DFT results

Compound	Space group	Theory	Remark	Result
ordered BeCdS1.5Se0.5	P3m1	PET-OMat-S (machine-learned potential)	-	unit cell volume (8 atoms) 165.4 Å³
RuVO4	Cmmm	SevenNet-0 (machine-learned potential)	doubtful: it relaxed to a cell whose proportions differ from the given one's by over 8%	unit cell volume (Z = 2) 126.9 Å³
PbSn4Se5	R-3m	PET-OMat-S (machine-learned potential)	-	unit cell volume (hexagonal axes) 846.5 Å³; number of formula units Z 3
rhombohedral sulfur	-	SCAN	-	unit cell volume (hexagonal axes, 18 atoms) 440.1 Å³; volume per atom 24.45 Å³
TiSi	Cmmm	LAK	-	unit cell volume 58.88 Å³; number of formula units Z 2
δ-NbNi3	-	r2SCAN meta-GGA	-	unit cell volume (8 atoms) 96.32 Å³
spinel manganese ferrite	Fd-3m	r2SCANh	-	unit cell volume 609.3 Å³; number of atoms in the cell 56
RuRh	Pm-3m	SCAN	doubtful	unit cell volume (Z = 1) 28.80 Å³
LiAu7Al2	I4/mmm	r2SCAN meta-GGA	-	unit cell volume (Z = 2) 352.8 Å³; volume per atom 17.64 Å³
Ni5Ag	P4/mmm	GGA-PBEsol	-	unit cell volume 68.74 Å³; number of atoms in the cell 6
K3NaSn3Se8	P4/nbm	AM05	-	unit cell volume 942.9 Å³; number of atoms in the cell 30
Mg3Au2Zn	P-3m1	r2SCAN meta-GGA	-	unit cell volume 104.6 Å³; number of formula units Z 1
Hg2Ga2Se3Te	P3m1	PBE+D3(BJ)	-	unit cell volume 216.0 Å³; number of formula units Z 1
tungsten carbide (WC)	P6_3mc	r2SCAN meta-GGA	-	unit cell volume (8 atoms) 101.1 Å³
Sc11Pt4In9	Cmmm	r2SCAN meta-GGA	-	unit cell volume (Z = 2) 1006 Å³; volume per atom 20.96 Å³
Y4CuSeS2	P2/m	MACE-MPA-0 (machine-learned potential)	-	unit cell volume (Z = 1) 180.8 Å³
HgBe4S5	I-4m2	GGA-PBEsol	-	unit cell volume 320.0 Å³; number of atoms in the cell 20
BaMgAu2Zn2	P-3m1	GGA-PBEsol	-	unit cell volume 131.2 Å³; number of formula units Z 1; volume per atom 21.87 Å³
Mg4HfSiO8	P3m1	rMS-RPBEl	-	unit cell volume (Z = 1) 164.8 Å³
MgC2	P42/mnm	r2SCAN+rVV10	-	unit cell volume 75.84 Å³; number of atoms in the cell 6
ordered Na0.5Li0.5TiO2	C2/m	GGA-PBEsol	-	unit cell volume 155.3 Å³; number of atoms in the cell 16
PdAuIn2	P-3m1	HSE12	-	unit cell volume 85.57 Å³; number of formula units Z 1
KPS3	Immm	DFT-LDA	-	unit cell volume 460.4 Å³; number of atoms in the cell 20; volume per atom 23.02 Å³
LaAu4	I4/mmm	HSE06 hybrid DFT	-	unit cell volume 218.0 Å³; number of atoms in the cell 10
β-indium monoselenide	-	r2SCAN+D3(BJ)	-	unit cell volume 237.4 Å³; number of atoms in the cell 8
Bi2Sb2SeTe5	Cm	rev-vdW-DF2	doubtful: it relaxed to a cell whose proportions differ from the given one's by over 8%	unit cell volume 653.3 Å³; number of formula units Z 2
filled skutterudite LaOs4P12	-	GGA-PBEsol	-	unit cell volume (Z = 2) 525.9 Å³
Sc6BiSb3Te2	C2	HSE06 hybrid DFT	-	unit cell volume 610.6 Å³; number of formula units Z 2
SrRu2O6	P-31m	AM05	-	unit cell volume (Z = 1) 122.6 Å³
titanium dioxide (TiO2)	R3m	DFT-LDA	-	unit cell volume (hexagonal axes, 9 atoms) 95.14 Å³
Ta4Nb3	R-3m	r2SCAN+D4	-	unit cell volume (hexagonal axes, Z = 3) 376.7 Å³
Cs2CuCmBr6	Fm-3m	r2SCAN+rVV10	-	unit cell volume (40 atoms) 1320 Å³; volume per atom 32.99 Å³